According to r²SCAN, F8 Pd1 Sn1 (C2/m) has a mass density of 4.80 g/cm3, an E_hull (compound itself excluded from the hull) of 57 meV/atom and a cohesive energy per atom of 3.37 eV per atom.